Calculated properties

| formula | symmetry | case | method | result |
|---|---|---|---|---|
| MgPdCuO4 | Imma | Au_Cu, on 1 of 4 sublattice sites | PBEsol+DMFT | largest lasting moment of a d shell in the paramagnet 0.916 μB; largest instantaneous moment of a d shell 0.970 μB |
| TaNi2B4 | Immm | under 3 GPa pressure | PBEsol+DMFT | largest lasting moment of a d shell in the paramagnet 0.067 μB; largest instantaneous moment of a d shell 1.057 μB; mass enhancement of the quasiparticles 1.175 |
| Fe5Sb4 | I4/m | - | PBEsol+DMFT | largest lasting moment of a d shell in the paramagnet 1.699 μB; largest instantaneous moment of a d shell 2.261 μB |
| AgScMnCl6 | P312 | with the lattice vectors of KScMnCl6 | PBEsol+DMFT | largest lasting moment of a d shell in the paramagnet 4.881 μB; largest instantaneous moment of a d shell 4.893 μB |
| YV2Ru3 | P4/mmm | - | PBEsol+DMFT | largest lasting moment of a d shell in the paramagnet 0.180 μB; largest instantaneous moment of a d shell 1.807 μB; mass enhancement of the quasiparticles 1.174 |
| ordered Mo0.25W0.75 | P2/m | - | PBEsol+DMFT | largest lasting moment of a d shell in the paramagnet 0.000 μB; largest instantaneous moment of a d shell 1.723 μB; mass enhancement of the quasiparticles 1.026 |
| V2Pt3S4Se6 | P3m1 | -0.75% biaxial strain in the (0001) plane | PBEsol+DMFT | largest lasting moment of a d shell in the paramagnet 1.350 μB; largest instantaneous moment of a d shell 2.092 μB; mass enhancement of the quasiparticles 2.102 |
| Mn6C2O | Cmmm | - | PBEsol+DMFT | largest lasting moment of a d shell in the paramagnet 3.631 μB; largest instantaneous moment of a d shell 3.789 μB |
| Fe5Pt3 | I-4m2 | under 1.5 GPa pressure | PBEsol+DMFT | largest lasting moment of a d shell in the paramagnet 2.405 μB; largest instantaneous moment of a d shell 2.697 μB |
| MnP-type NiSi | Pnma | - | PBEsol+DMFT | largest lasting moment of a d shell in the paramagnet 0.040 μB; largest instantaneous moment of a d shell 0.973 μB; mass enhancement of the quasiparticles 1.107 |
| Ni4Cu3 | I4/mmm | - | PBEsol+DMFT | largest lasting moment of a d shell in the paramagnet 0.306 μB; largest instantaneous moment of a d shell 1.012 μB; mass enhancement of the quasiparticles 2.149 |
| ScWNi | Imma | - | PBEsol+DMFT | largest lasting moment of a d shell in the paramagnet 0.151 μB; largest instantaneous moment of a d shell 1.062 μB; mass enhancement of the quasiparticles 1.157 |
| NbPtS2Te2 | P1 | - | PBEsol+DMFT | largest lasting moment of a d shell in the paramagnet 0.195 μB; largest instantaneous moment of a d shell 1.705 μB; mass enhancement of the quasiparticles 1.093 |
| HfNb2Al4 | I4/mmm | - | PBEsol+DMFT | largest lasting moment of a d shell in the paramagnet 0.029 μB; largest instantaneous moment of a d shell 1.747 μB; mass enhancement of the quasiparticles 1.073 |
| ReNiSn | P-43m | under 15 GPa pressure | PBEsol+DMFT | largest lasting moment of a d shell in the paramagnet 0.051 μB; largest instantaneous moment of a d shell 1.012 μB; mass enhancement of the quasiparticles 1.069 |
| Ta2CrFeRu2 | C2/m | - | PBEsol+DMFT | largest lasting moment of a d shell in the paramagnet 0.754 μB; largest instantaneous moment of a d shell 2.000 μB; mass enhancement of the quasiparticles 1.429 |